First-principles data

We ran DFT-r2SCAN on ε-tantalum nitride (P-62m, #189) and found that its reaction exothermicity with solid nickel is 0.00 eV per Ni atom and its weight gain in the first step of nickel uptake is 0.0 %.